Q: What does r2SCAN+U give for RbBa2VF8 (space group P2/m)?
A: The volume of the unit cell (12 atoms) is 212.0 Å³.

Q: What does r²SCAN give for strontium iodate (space group Pa-3)?
A: The volume of the unit cell is 779.0 Å³ and the number of formula units Z is 4.

Q: What does GGA-PBEsol give for HgAlSI (space group P3m1) (remark: doubtful: it relaxed to a cell whose proportions differ from the given one's by over 8%)?
A: The volume of the unit cell (4 atoms) is 114.9 Å³.

Q: What does r2SCAN+rVV10 give for C17H8F3N5 (space group P-1)?
A: The volume of the unit cell (Z = 2) is 705.5 Å³ and the volume per atom is 10.69 Å³.

Task: estimate the HSE06+D3 result for iodosyl trifluoride (space group P212121).
Answer: volume of the unit cell (20 atoms) 316.8 Å³

Q: What does r²SCAN give for Ca4Cd (space group I4/m)?
A: The volume of the unit cell (10 atoms) is 370.7 Å³.

Q: What does PET-MAD-S 1.6 (machine-learned potential) give for cadmium thiogallate (space group I-4)?
A: The volume of the unit cell is 319.6 Å³ and the number of formula units Z is 2.

Task: estimate the HSE06 result for Al4BSb5 (space group I-4m2).
Answer: volume of the unit cell (Z = 2) 538.3 Å³

Task: estimate the PET-OMat-S (machine-learned potential) result for Fe5Co3Pd2 (space group P4/mmm).
Answer: volume of the unit cell (Z = 1) 124.4 Å³

Q: What does PET-OMat-S (machine-learned potential) give for MnCoPt3Ni3 (space group Pmm2)?
A: The volume of the unit cell (Z = 1) is 104.5 Å³.

Task: estimate the GGA-PBEsol result for Ca6CN2Te (space group P4/mmm).
Answer: volume of the unit cell (10 atoms) 204.2 Å³

Task: estimate the revTPSS result for Ir4N (space group Pm-3m).
Answer: volume of the unit cell (5 atoms) 65.61 Å³

Task: estimate the GGA-PBE result for ZrTaCu2 (space group Pmma).
Answer: volume of the unit cell (Z = 2) 130.9 Å³

Task: estimate the r2SCANh result for TmCu3I6 (space group P-31m).
Answer: volume of the unit cell (Z = 2) 679.8 Å³

Q: What does PET-OMAD-S+D3(BJ) (machine-learned potential) give for Zn3CdS4 (space group P-43m)?
A: The volume of the unit cell is 159.4 Å³ and the number of formula units Z is 1.

Task: estimate the HSE06+D3(BJ) result for Bi3SbTe4Br4 (space group Cm).
Answer: volume of the unit cell (24 atoms) 799.5 Å³ and volume per atom 33.31 Å³

Q: What does r2SCAN+D4 give for RhTe6Br3 (space group R-3c)?
A: The volume of the unit cell (hexagonal axes, 60 atoms) is 1877 Å³.

Q: What does GGA-PBE give for NiFe2Co (space group P-6m2)?
A: The volume of the unit cell is 45.12 Å³ and the number of atoms in the cell is 4.

Task: estimate the r²SCAN result for BaSrHfTiO6 (space group F-43m).
Answer: volume of the unit cell (40 atoms) 530.5 Å³

Q: What does r²SCAN give for Sr2BiAlO6 (space group Fm-3m)?
A: The volume of the unit cell is 501.2 Å³ and the number of atoms in the cell is 40.

Q: What does r²SCAN give for MgZr2 (space group R-3m)?
A: The volume of the unit cell (hexagonal axes) is 211.7 Å³ and the number of atoms in the cell is 9.

Task: estimate the LDA result for PbSnPF (space group Amm2).
Answer: volume of the unit cell 169.5 Å³ and number of formula units Z 2

Q: What does MACE-MPA-0 (machine-learned potential) give for SnCSi2O8 (space group C2)?
A: The volume of the unit cell (24 atoms) is 303.4 Å³.

Task: estimate the PET-MAD-S 1.6 (machine-learned potential) result for HfZrN2 (space group P-6m2).
Answer: volume of the unit cell (16 atoms) 188.5 Å³ and volume per atom 11.78 Å³